Calculated properties

- monoclinic In2Ga5P4As3 in Cm, no. 8, Sn_Ga (site 2 of 5), on 1 of 10 sublattice sites: r2SCAN+D3(BJ) theoretical widest DOS gap near the Fermi level EF 1.020 eV, theoretical occupied-unoccupied gap 0.000 eV
- CaPtGe2 in Immm: HSE06 + SOC intrinsic electrical conductivity in the c direction divided by the relaxation time at 300 K 240 ×10¹⁸ per Ω m s, intrinsic electrical conductivity in the c direction divided by the relaxation time at 600 K 230 ×10¹⁸ per Ω m s, intrinsic electrical conductivity in the c direction divided by the relaxation time at 900 K 230 ×10¹⁸ per Ω m s
- Tl4BeAl4Si2S13 in I-4c2, P on S's site: r2SCAN, against HSE06's band edges dopant acceptor ionization energy EA − EV 0.81 eV, min(ET − EV, EC − ET) for the deepest defect level 0.81 eV
- rhombohedral Sr3Ta2O8 in R-3m, no. 166: r²SCAN distance to the convex hull 95 meV per atom, atomisation energy per atom 6.60 eV per atom, crystal density 6.11 g/cm³, formation energy with SOC -3.213 eV per atom
- monoclinic Bi2IrTe5 in P2/m, no. 10: r2SCAN+rVV10 crystal density 8.30 g/cm³, energy relative to the most stable decomposition products 70 meV per atom, atomisation energy per atom 3.38 eV per atom, N(EF) 0.19 per eV per atom
- hexagonal Ta3MoS6 in P6_322, no. 182: r²SCAN Ta 5d partial density of states at the Fermi level per eV per Ta atom 0.080, Mo 4d partial density of states at the Fermi level per eV per Mo atom 0.56, S 3p partial density of states at the Fermi level per eV per S atom 0.021
- (110)-oriented tetragonal Hf2NbAg surface in P4/mmm, no. 123, film thickness 9.5 Å: SevenNet-l3i5 (machine-learned potential) E_surf 1.30 J m-2
- TaPt5 in P-62m: r²SCAN formation energy from the elements -0.50 eV per atom
- Nb2AlC(0001)/LaMg3(111) junction: r2SCAN+rVV10 work of separation (WoS) 2.82 J m-2, minimum distance across the interface d_min 2.89 Å, CPD 1.15 eV
- monoclinic NaBaCr2F9 in P2_1/c, no. 14: r2SCAN+U mean Na Bader volume 8.8 Å^3, mean Ba Bader volume 23.5 Å^3, mean Cr Bader volume 7.4 Å^3, mean F Bader volume 13.7 Å^3
- monoclinic HfPd2Au6 in C2/m, no. 12: r²SCAN average imaginary part of the interband relative permittivity (800–2500 nm) 37
- C10H20MgO12 in P-1: r2SCAN+D3(BJ) maximum distance from H to its first-shell neighbors 1.096 Å